When SnSr2Si2 [#10] is calculated with r2SCAN meta-GGA, the volume of the conventional unit cell is 135.4 Å³ and the number of atoms in the cell is 5.
When AlFePu [#12] is calculated with r2SCAN meta-GGA, the volume of the conventional unit cell (Z = 4) is 221.3 Å³.
We ran revPBE+SOC on K2WCl6 [Fm-3m] and found that its volume of the conventional unit cell is 1134 Å³ and its number of atoms in the cell is 36.
We ran WC on Ag5Sr [#216] and found that its volume of the conventional unit cell is 481.6 Å³ and its number of formula units Z is 4.
When CoCu2SiO5 [#12] is calculated with r2SCAN+U, the volume of the conventional unit cell is 411.1 Å³ and the number of atoms in the cell is 36.
When Ga4PAs2Sb [R3m] is calculated with GGA-PBEsol, the volume of the conventional unit cell (hexagonal axes) is 561.9 Å³ and the number of formula units Z is 3.
When In2Te5 [#15] is calculated with HSE06+D3, the volume of the conventional unit cell is 2694 Å³ and the number of atoms in the cell is 84.
When In2Ti5N3 [R-3m] is calculated with GGA-PBEsol, the volume of the conventional unit cell (hexagonal axes, Z = 3) is 391.5 Å³.
We ran r2SCAN meta-GGA on ZnBeSe2 [#26] and found that its volume of the conventional unit cell (Z = 2) is 158.4 Å³ and its volume per atom is 19.80 Å³.
When Al4MoTi [#38] is calculated with PET-MAD-S 1.6 (machine-learned potential), the volume of the conventional unit cell (Z = 2) is 183.1 Å³.
When Ga3Sr3SiGe2H3 [#146] is calculated with GGA-PBEsol, the volume of the conventional unit cell (hexagonal axes) is 663.2 Å³, the number of formula units Z is 3 and the volume per atom is 18.42 Å³.
When ZnTe [P63mc] is calculated with PBE+D3, the volume of the conventional unit cell is 460.5 Å³, the number of atoms in the cell is 16 and the volume per atom is 28.78 Å³.